Within r2SCAN, CrAmOS2 (C2/m) is found to have a mean Bader basin volume (Cr) of 9.4 Å³, a mean Bader basin volume (Am) of 17.8 Å³, a mean Bader basin volume (O) of 11.2 Å³ and a mean Bader basin volume (S) of 22.1 Å³.

monoclinic lutetium calcium oxyborate (No. 8) was studied in r2SCAN, where its mean Bader basin volume (Ca) equals 11.7 Å³, its mean Bader basin volume (Lu) equals 12.4 Å³, its mean Bader basin volume (B) equals 1.6 Å³ and its mean Bader basin volume (O) equals 15.5 Å³.

Within r2SCAN, La5CO4 (Immm) is found to have a mean Bader basin volume (La) of 20.9 Å³, a mean Bader basin volume (C) of 18.3 Å³ and a mean Bader basin volume (O) of 13.9 Å³.

hexagonal Tm6FeSb2 (No. 189) was studied in r2SCAN+rVV10, where its mean Bader basin volume (Tm) equals 19.9 Å³, its mean Bader basin volume (Fe) equals 31.8 Å³ and its mean Bader basin volume (Sb) equals 38.5 Å³.

triclinic Li6Ni2O7 (No. 2) was studied in r2SCAN+U, where its mean Bader basin volume (Li) equals 2.9 Å³, its mean Bader basin volume (Ni) equals 6.7 Å³ and its mean Bader basin volume (O) equals 13.5 Å³.

triclinic Pb2Cu7(AsO4)6 (No. 2) was studied in r2SCAN+U, where its mean Bader basin volume (Pb) equals 21.0 Å³, its mean Bader basin volume (Cu) equals 10.1 Å³, its mean Bader basin volume (As) equals 7.4 Å³ and its mean Bader basin volume (O) equals 13.7 Å³.

Within r2SCAN, monoclinic Cu7Zn5 (No. 8) is found to have a mean Bader basin volume (Cu) of 12.2 Å³ and a mean Bader basin volume (Zn) of 12.4 Å³.

monoclinic La5YCo3 (No. 12) was studied in r2SCAN, where its mean Bader basin volume (La) equals 30.9 Å³, its mean Bader basin volume (Y) equals 24.0 Å³ and its mean Bader basin volume (Co) equals 29.5 Å³.

rhombohedral Cs4Rb3TlI8 (No. 166) was studied in r2SCAN+rVV10, where its mean Bader basin volume (Cs) equals 42.0 Å³, its mean Bader basin volume (Rb) equals 30.8 Å³, its mean Bader basin volume (Tl) equals 36.3 Å³ and its mean Bader basin volume (I) equals 62.5 Å³.

hexagonal YRu3B2 (No. 191) was studied in r2SCAN, where its mean Bader basin volume (Y) equals 14.0 Å³, its mean Bader basin volume (Ru) equals 16.1 Å³ and its mean Bader basin volume (B) equals 8.0 Å³.

Sc2N (P63mc) was studied in r2SCAN, where its mean Bader basin volume (Sc) equals 14.9 Å³ and its mean Bader basin volume (N) equals 15.1 Å³.

Within r2SCAN+rVV10, C7H13NO4 (Pc) is found to have a mean Bader basin volume (C) of 7.0 Å³, a mean Bader basin volume (H) of 5.7 Å³, a mean Bader basin volume (O) of 14.5 Å³ and a mean Bader basin volume (N) of 13.9 Å³.

orthorhombic Sr2AlZrS5 (No. 36) was studied in r2SCAN, where its mean Bader basin volume (Sr) equals 18.4 Å³, its mean Bader basin volume (Al) equals 5.2 Å³, its mean Bader basin volume (Zr) equals 14.0 Å³ and its mean Bader basin volume (S) equals 30.0 Å³.

Within r2SCAN, YBiGeO5 (Pbca) is found to have a mean Bader basin volume (Y) of 12.4 Å³, a mean Bader basin volume (Bi) of 20.4 Å³, a mean Bader basin volume (Ge) of 7.8 Å³ and a mean Bader basin volume (O) of 14.5 Å³.

orthorhombic Ba5Cu2S6 (No. 55) was studied in r2SCAN+rVV10, where its mean Bader basin volume (Ba) equals 27.1 Å³, its mean Bader basin volume (Cu) equals 16.9 Å³ and its mean Bader basin volume (S) equals 33.1 Å³.

Within r2SCAN, trigonal Ti3VSn2N2 (No. 156) is found to have a mean Bader basin volume (Ti) of 9.9 Å³, a mean Bader basin volume (V) of 10.2 Å³, a mean Bader basin volume (Sn) of 25.2 Å³ and a mean Bader basin volume (N) of 11.7 Å³.